monazite-type PuPO4 was studied in r²SCAN+U, where its O 2p electron count per atom (filled states) equals 4.9 and its VBM-referenced center of mass of the occupied O 2p partial DOS equals -4.87 eV. Within r2SCAN meta-GGA, monoclinic Sc4GaAsTe2 [P2/m] is found to have a Te 5p electron count per atom (filled states) of 4.7 and an E_F-referenced center of mass of the occupied Te 5p partial DOS of -3.70 eV. Sc6Ge2AsSe3 [C2/m] was studied in r2SCAN meta-GGA, where its Sc 3d electron count per atom (filled states) equals 1.8, its E_F-referenced center of mass of the occupied Sc 3d partial DOS equals -2.82 eV, its Ge 4s electron count per atom (filled states) equals 1.4, its E_F-referenced center of mass of the occupied Ge 4s partial DOS equals -8.55 eV, its Ge 4p electron count per atom (filled states) equals 3.4 and its E_F-referenced center of mass of the occupied Ge 4p partial DOS equals -2.03 eV. orthorhombic SrPt5P2 [Immm] was studied in r2SCAN meta-GGA, where its Pt 5d electron count per atom (filled states) equals 8.9, its E_F-referenced center of mass of the occupied Pt 5d partial DOS equals -3.78 eV, its P 3p electron count per atom (filled states) equals 3.6 and its E_F-referenced center of mass of the occupied P 3p partial DOS equals -5.78 eV. Within r2SCAN meta-GGA, tetragonal La2Pd3ZnGa4 [P-4m2] is found to have a La 5d electron count per atom (filled states) of 2.1, an E_F-referenced center of mass of the occupied La 5d partial DOS of -2.31 eV, a La 4f electron count per atom (filled states) of 0.2, an E_F-referenced center of mass of the occupied La 4f partial DOS of -1.66 eV, a Pd 4d electron count per atom (filled states) of 9.2 and an E_F-referenced center of mass of the occupied Pd 4d partial DOS of -3.39 eV. orthorhombic Y6Ru5Ga [Immm] was studied in r2SCAN meta-GGA, where its Ga 4p electron count per atom (filled states) equals 2.2 and its E_F-referenced center of mass of the occupied Ga 4p partial DOS equals -2.03 eV. trigonal NaTlReF6 [P-31c] was studied in r2SCAN meta-GGA, where its Tl 6s electron count per atom (filled states) equals 1.9, its VBM-referenced center of mass of the occupied Tl 6s partial DOS equals -3.36 eV, its Tl 6p electron count per atom (filled states) equals 0.3, its VBM-referenced center of mass of the occupied Tl 6p partial DOS equals -5.38 eV, its Re 5d electron count per atom (filled states) equals 4.4 and its VBM-referenced center of mass of the occupied Re 5d partial DOS equals -3.40 eV. Within r2SCAN meta-GGA, monoclinic MnNiAs4 [P2/m] is found to have an As 4p electron count per atom (filled states) of 3.5 and an E_F-referenced center of mass of the occupied As 4p partial DOS of -3.55 eV. orthorhombic BaLaAuSi3 [Fmmm] was studied in r2SCAN meta-GGA, where its Au 5d electron count per atom (filled states) equals 9.6, its E_F-referenced center of mass of the occupied Au 5d partial DOS equals -5.45 eV, its Si 3p electron count per atom (filled states) equals 3.1 and its E_F-referenced center of mass of the occupied Si 3p partial DOS equals -3.30 eV. Within r2SCAN meta-GGA, cubic BiCoS [P213] is found to have a S 3p electron count per atom (filled states) of 4.6 and a VBM-referenced center of mass of the occupied S 3p partial DOS of -4.27 eV. tetragonal Zr2NbGe [P4/mmm] was studied in r2SCAN meta-GGA, where its Ge 4p electron count per atom (filled states) equals 3.0 and its E_F-referenced center of mass of the occupied Ge 4p partial DOS equals -2.67 eV. orthorhombic Ca2AgIn [Pmma] was studied in r2SCAN meta-GGA, where its Ag 4d electron count per atom (filled states) equals 9.9, its E_F-referenced center of mass of the occupied Ag 4d partial DOS equals -4.90 eV, its In 5s electron count per atom (filled states) equals 1.6, its E_F-referenced center of mass of the occupied In 5s partial DOS equals -5.27 eV, its In 5p electron count per atom (filled states) equals 2.9 and its E_F-referenced center of mass of the occupied In 5p partial DOS equals -1.60 eV. Within r2SCAN meta-GGA, tetragonal SrZnGaAl2 [I4mm] is found to have a Zn 3d electron count per atom (filled states) of 9.9, an E_F-referenced center of mass of the occupied Zn 3d partial DOS of -7.70 eV, a Ga 4s electron count per atom (filled states) of 1.2, an E_F-referenced center of mass of the occupied Ga 4s partial DOS of -6.60 eV, a Ga 4p electron count per atom (filled states) of 2.8 and an E_F-referenced center of mass of the occupied Ga 4p partial DOS of -2.71 eV. Within r2SCAN meta-GGA, hexagonal Mg15Si [P-6m2] is found to have a Si 3p electron count per atom (filled states) of 4.0 and an E_F-referenced center of mass of the occupied Si 3p partial DOS of -2.74 eV. Within r2SCAN meta-GGA, Sc2Rh2In3 [C2/m] is found to have an In 5p electron count per atom (filled states) of 2.3 and an E_F-referenced center of mass of the occupied In 5p partial DOS of -3.17 eV. SnBiSb [P3m1] was studied in r²SCAN+rVV10, where its Sn 5s electron count per atom (filled states) equals 1.6, its E_F-referenced center of mass of the occupied Sn 5s partial DOS equals -6.99 eV, its Sn 5p electron count per atom (filled states) equals 2.4, its E_F-referenced center of mass of the occupied Sn 5p partial DOS equals -3.22 eV, its Bi 6s electron count per atom (filled states) equals 1.8 and its E_F-referenced center of mass of the occupied Bi 6s partial DOS equals -10.95 eV. Sr2Mg3Cu2 [C2/m] was studied in r2SCAN meta-GGA, where its Cu 3d electron count per atom (filled states) equals 9.9 and its E_F-referenced center of mass of the occupied Cu 3d partial DOS equals -2.94 eV. orthorhombic Zr4GaN2 [Cmcm] was studied in r2SCAN meta-GGA, where its N 2p electron count per atom (filled states) equals 4.1 and its E_F-referenced center of mass of the occupied N 2p partial DOS equals -4.93 eV. Within r²SCAN+rVV10, monoclinic PbGa2Br8 [C2/m] is found to have a Br 4p electron count per atom (filled states) of 5.3 and a VBM-referenced center of mass of the occupied Br 4p partial DOS of -1.52 eV. Within r2SCAN meta-GGA, tetragonal LaRhAgGa2 [P4/nmm] is found to have an Ag 4d electron count per atom (filled states) of 9.7, an E_F-referenced center of mass of the occupied Ag 4d partial DOS of -5.44 eV, a Ga 4s electron count per atom (filled states) of 1.2, an E_F-referenced center of mass of the occupied Ga 4s partial DOS of -6.52 eV, a Ga 4p electron count per atom (filled states) of 2.2 and an E_F-referenced center of mass of the occupied Ga 4p partial DOS of -2.69 eV. Within r²SCAN+rVV10, monoclinic C4H4Ag2O4S [P21/c] is found to have an Ag 4d electron count per atom (filled states) of 9.9, a VBM-referenced center of mass of the occupied Ag 4d partial DOS of -2.36 eV, a H 1s electron count per atom (filled states) of 0.6, a VBM-referenced center of mass of the occupied H 1s partial DOS of -6.35 eV, a C 2p electron count per atom (filled states) of 2.3 and a VBM-referenced center of mass of the occupied C 2p partial DOS of -6.35 eV. Within r2SCAN meta-GGA, cubic BiPdF6 [Fm-3m] is found to have a F 2p electron count per atom (filled states) of 5.6 and an E_F-referenced center of mass of the occupied F 2p partial DOS of -4.20 eV. Within r²SCAN+rVV10, La2Hf2O5Te2 [I4/mmm] is found to have an O 2p electron count per atom (filled states) of 4.9, a VBM-referenced center of mass of the occupied O 2p partial DOS of -4.83 eV, a Te 5s electron count per atom (filled states) of 1.7, a VBM-referenced center of mass of the occupied Te 5s partial DOS of -10.18 eV, a Te 5p electron count per atom (filled states) of 4.4 and a VBM-referenced center of mass of the occupied Te 5p partial DOS of -1.72 eV. tetragonal ordered YIr2Sn0.5Ge1.5 [P-4m2] was studied in r2SCAN meta-GGA, where its Sn 5p electron count per atom (filled states) equals 2.6, its E_F-referenced center of mass of the occupied Sn 5p partial DOS equals -4.20 eV, its Ge 4s electron count per atom (filled states) equals 1.4, its E_F-referenced center of mass of the occupied Ge 4s partial DOS equals -9.68 eV, its Ge 4p electron count per atom (filled states) equals 2.9 and its E_F-referenced center of mass of the occupied Ge 4p partial DOS equals -4.20 eV.